Hg2P3Cl [C2/c], electrons / HSE06 + SOC / highest power factor normalised by the relaxation time at 600 K with a Seebeck coefficient of magnitude no less than 100 microvolts per K 13 ×10¹⁰ W/(m K² s) / highest power factor normalised by the relaxation time at 900 K with a Seebeck coefficient of magnitude no less than 100 microvolts per K 27 ×10¹⁰ W/(m K² s)
Cd1 Mg3 O4 [Pmmm], conduction electrons / HSE06 + SOC / max. power factor/τ (T = 300 K) 2.3 ×10¹⁰ W/(m K² s) / max. power factor/τ (T = 600 K) 6.4 ×10¹⁰ W/(m K² s) / max. power factor/τ (T = 900 K) 12 ×10¹⁰ W/(m K² s)